Simulation summary

Q: What does GGA-PBEsol give for Ag2ZnGeS2Se2 in Fmm2 (remark: without LO-TO splitting)?
A: The highest zone-center phonon is 338 cm⁻¹.

Task: estimate the PET-MAD-S 1.6 (machine-learned potential) result for rhenium silicide (Re3Si4) in I4/mmm.
Answer: volume 13 Å³ per atom

Task: estimate the r2SCAN with HSE06 band edges result for substitutional Cl on the O site in Ba5V3O12F in P6_3/m (Wyck. 12i, x/a = 0.09, y/b = 0.35, z/c = 0.58) (remark: further charges may be stable).
Answer: unpaired electrons (charge +1) 0.00 and unpaired electrons (charge 0) 1

Q: What does r2SCAN+rVV10 with HSE06 band edges give for a Nd (0001) contact on ZnO (0001)B, fit 2 (remark: this method failed a lab check: a barrier's change between two metals on one substrate; 4f levels left out)?
A: The electron barrier is -0.388 eV and the hole barrier is 2.91 eV.

Task: estimate the r2SCAN+rVV10 result for GeSi2As3 in C2/m.
Answer: highest phonon frequency 508 cm-1, mean phonon frequency 230 cm-1, Debye temperature of the mean phonon frequency 441 K, widest phonon gap 74 cm-1, zero point energy 42.8 meV/atom and isochoric specific heat at 298 K 0.374 J/(g K)

Task: estimate the HSE06 result for substitutional F on the O site in CsNO2 in P3_121.
Answer: transition level above valence band (+1/0) 0.78 eV and transition level below conduction band (+1/0) 3.52 eV

Task: estimate the HSE06 + SOC result for K2CdPb intermetallic in Cmcm.
Answer: undoped Seebeck coefficient (a, 300 K) 24 μV/K, undoped Seebeck coefficient (a, 600 K) 46 μV/K, undoped Seebeck coefficient (a, 900 K) 62 μV/K, undoped Seebeck coefficient (b, 300 K) 415 μV/K, undoped Seebeck coefficient (b, 600 K) 221 μV/K and undoped Seebeck coefficient (b, 900 K) 176 μV/K

Q: What does SCAN+rVV10 give for niobium sulfide (NbS2) in R-3m (-2% strain applied along the [11-20] axis)?
A: The density of states within about 0.2 eV of the Fermi level is 0.568 states/eV per atom and the mean Fermi velocity is 4.643 10⁵ m/s.

Task: estimate the r²SCAN result for Pb4Sn2Ta2O13 in Imm2.
Answer: mean Bader basin volume (Pb) 21.8 Å³, mean Bader basin volume (Sn) 9.9 Å³, mean Bader basin volume (Ta) 9.0 Å³ and mean Bader basin volume (O) 13.5 Å³

Q: What does HSE06 give for the Al-vacancy pair (Al_Hf–V_O) in o-HfO2 in Pca2_1?
A: The transition level above valence band (-1/-3) is 5.72 eV and the transition level below conduction band (-1/-3) is 0.37 eV.

Q: What does r²SCAN give for ordered FeGa0.5Al0.5 in I4/mmm?
A: The mean Bader basin volume (Fe) is 14.5 Å³, the mean Bader basin volume (Ga) is 14.6 Å³ and the mean Bader basin volume (Al) is 7.8 Å³.

Task: estimate the M08-SO result for zinc-blende BeTe (+1.2% strain applied along the [110] axis).
Answer: theoretical smallest direct gap 6.292 eV
In experiments on unstrained BeTe (zinc blende, F-43m), the smallest direct gap is 4.1 eV (300 K, optical reflection).